Calculated properties

We ran r²SCAN+rVV10 with HSE06 band edges on Bi on N's site in Sr3BiN (space group Pm-3m) and found that its ZPL position for electron capture by a center of charge +1 is 0.75 eV, its Franck-Condon shift d_FC for capture of an electron by a center of charge +1 is 0.17 eV, its peak photon energy emitted if electron capture by the +1 charge state is radiative is 0.59 eV and its FWHM at 300 K of the luminescence from electron capture by a centre of charge +1 is 0.22 eV.
We ran r²SCAN+rVV10 with HSE06 band edges on a S-on-Al antisite defect (SAl) in Ag2Al2Te3S (space group No. 5) (remark: further charges may be stable) and found that its zero-phonon line (ZPL) for hole capture at q = -2 is 1.49 eV, its Franck–Condon relaxation energy on hole trapping by the -2 charge state is 0.28 eV, its avg. phonon energy (h⁺ capture at q = -2) is 14 meV, its classical activation barrier to radiationless hole capture at a centre of charge -2 is 1.28 eV, its photoluminescence peak energy for radiative recombination of a valence-band hole with the defect in charge state -2 is 1.21 eV and its FWHM at 300 K of the luminescence from hole capture by a centre of charge -2 is 0.29 eV.